{"compound": "tavorite-type Fe(SO₄)(OH)", "space_group": "C2/c, monoclinic", "method": "r2SCAN", "volume of the unit cell (Z = 4) [Å³]": 349.8}
{"compound": "Mo1 Ta1", "space_group": "Cmmm, orthorhombic", "method": "PBEsol", "unit-cell volume [Å³]": 65.45, "number of atoms in the cell": 4, "volume per atom [Å³]": 16.36}
{"compound": "O4 Sn3", "space_group": "P4₂/mbc, tetragonal", "method": "r2SCAN+rVV10", "unit-cell volume (28 atoms) [Å³]": 460.3, "volume per atom [Å³]": 16.44}
{"compound": "Pt3Pd3Ag3In2Ga", "space_group": "Cmm2", "method": "HSEsol", "conventional cell volume [Å³]": 379.9, "number of formula units Z": 2}
{"compound": "F1 N2 Ti2", "space_group": "I4/mmm, tetragonal", "method": "r2SCAN", "cell volume V (Z = 2) [Å³]": 105.1}
{"compound": "2H-CuInO₂", "space_group": "P6₃/mmc, hexagonal", "method": "SevenNet-0 (machine-learned potential)", "volume of the conventional unit cell (8 atoms) [Å³]": 113.7, "volume per atom [Å³]": 14.21}
{"compound": "Ge1 Li2 Te3", "space_group": "Imm2, orthorhombic", "method": "PBEsol", "unit cell volume [Å³]": 353.5, "number of formula units Z": 2}
{"compound": "Al3 Cu2 Rh1 Zr3", "space_group": "P-62m, hexagonal", "method": "MS2", "unit cell volume [Å³]": 150.0, "number of formula units Z": 1}
{"compound": "Ga2Al2PBi3", "space_group": "Amm2", "method": "PET-OMat-S (machine-learned potential)", "conventional cell volume [Å³]": 481.6, "number of atoms in the cell": 16}
{"compound": "InAl2PAs2", "space_group": "Immm", "method": "HSE06", "unit-cell volume [Å³]": 226.6, "number of atoms in the cell": 12, "volume per atom [Å³]": 18.88}
{"compound": "Mo1 Pt3", "space_group": "Pm-3m, cubic", "method": "PBEsol", "unit cell volume (4 atoms) [Å³]": 60.35}
{"compound": "Ge1 Mg1 O6 Sc2", "space_group": "P4/mmm, tetragonal", "method": "PBEsol", "cell volume (Z = 1) [Å³]": 102.1}
{"compound": "KBa2O", "space_group": "Cmme", "method": "PBE", "unit cell volume (16 atoms) [Å³]": 878.4, "volume per atom [Å³]": 54.90}
{"compound": "Cs2Li2Cd2Te3Se", "space_group": "C2", "method": "PBEsol", "cell volume V [Å³]": 627.9, "number of formula units Z": 2, "volume per atom [Å³]": 31.39}
{"compound": "Al1 Ga2 N3 Zr6", "space_group": "C2/m, monoclinic", "method": "r2SCAN", "unit cell volume [Å³]": 388.3, "number of formula units Z": 2, "volume per atom [Å³]": 16.18}
{"compound": "1T-LiTiS2", "space_group": "P-3m1", "method": "PET-MAD-S 1.6 (machine-learned potential)", "volume of the conventional unit cell [Å³]": 63.32, "number of formula units Z": 1}
{"compound": "Ce3 Ni1 S7 Si1", "space_group": "P6₃, hexagonal", "method": "r2SCAN", "volume of the conventional unit cell (24 atoms) [Å³]": 519.6}
{"compound": "Ba3Nb2TiO9", "space_group": "P-3m1", "method": "PBEsol", "cell volume (Z = 1) [Å³]": 197.8, "volume per atom [Å³]": 13.19}
{"compound": "Ba1 Na2 Y1", "space_group": "P4/mmm, tetragonal", "method": "HSE03", "remark": "doubtful: it relaxed to a cell whose proportions differ from the given one's by over 8%", "cell volume (4 atoms) [Å³]": 165.6}
{"compound": "As1 Ga3 In1 P3", "space_group": "Amm2, orthorhombic", "method": "PBE", "cell volume [Å³]": 366.2, "number of formula units Z": 2, "volume per atom [Å³]": 22.89}
{"compound": "N4 Nb1 V1 Zr2", "space_group": "Pmm2, orthorhombic", "method": "PET-OMat-S (machine-learned potential)", "volume of the unit cell [Å³]": 88.34, "number of atoms in the cell": 8}
{"compound": "KH3Cu2S2O10", "space_group": "C2/m", "method": "PBEsol", "cell volume V (Z = 2) [Å³]": 376.6}
{"compound": "ordered Sr₀.₅Ca₀.₅TiO₃", "space_group": "Pmc2₁, orthorhombic", "method": "r2SCAN", "volume of the unit cell [Å³]": 232.2, "number of atoms in the cell": 20}
{"compound": "C2 Ta1 Y1", "space_group": "R-3m, rhombohedral", "method": "r2SCAN", "cell volume (hexagonal axes, Z = 3) [Å³]": 157.8}